Calculated properties

Q: What does r2SCAN+rVV10 give for Pb2PaBr8 [C2/m]?
A: The unit-cell volume is 779.7 Å³ and the number of atoms in the cell is 22.

Q: What does PBEsol give for BaSrRhH5 [Imm2]?
A: The unit-cell volume is 233.2 Å³, the number of formula units Z is 2 and the volume per atom is 14.58 Å³.

Task: estimate the rVV10 result for TiHfS3Se [P3m1].
Answer: unit-cell volume 132.0 Å³ and number of formula units Z 1

Q: What does MACE-MPA-0+D3(BJ) (machine-learned potential) give for In5Ga3S8 [P3m1]?
A: The unit-cell volume is 401.6 Å³ and the number of formula units Z is 1.

Task: estimate the HSE06 result for IrAgZnGa [F-43m].
Answer: unit-cell volume (16 atoms) 236.7 Å³

Task: estimate the PBEsol result for chalcopyrite cadmium tin diarsenide.
Answer: unit-cell volume (Z = 4) 448.3 Å³ and volume per atom 28.02 Å³

Task: estimate the r2SCAN result for ordered Hf0.75Zr0.25C [P4/mmm].
Answer: unit-cell volume 101.1 Å³ and number of atoms in the cell 8

Task: estimate the MS-PBEl result for ordered Na0.5Li0.5CsS [C2/m].
Answer: unit-cell volume 434.4 Å³, number of atoms in the cell 12 and volume per atom 36.20 Å³

Q: What does r2SCAN give for KBa2O(PO4) [I4/mcm]?
A: The unit-cell volume is 603.4 Å³ and the number of formula units Z is 4.

Task: estimate the PBE result for LiIn5S4 [F-43m].
Answer: unit-cell volume 1515 Å³, number of atoms in the cell 40 and volume per atom 37.88 Å³

Task: estimate the r2SCAN+D4 result for Te2SeO7 [P-1].
Answer: unit-cell volume (Z = 2) 317.6 Å³ and volume per atom 15.88 Å³

Task: estimate the PBE result for LiBi [P4/mmm].
Answer: unit-cell volume (Z = 1) 47.95 Å³

Q: What does r2SCAN give for Ca2ZnGa2 [C2/m]?
A: The unit-cell volume (20 atoms) is 457.4 Å³.

Q: What does rev-vdW-DF2 give for Y3S2 [R-3m]?
A: The unit-cell volume (hexagonal axes, 15 atoms) is 355.7 Å³.

Task: estimate the vdW-DF3-opt2 result for Y2Co2RhSi [C2/m].
Answer: unit-cell volume (12 atoms) 188.3 Å³ and volume per atom 15.69 Å³

Task: estimate the r2SCAN result for TiVCu2Ge4 [P4mm].
Answer: unit-cell volume 115.1 Å³ and number of atoms in the cell 8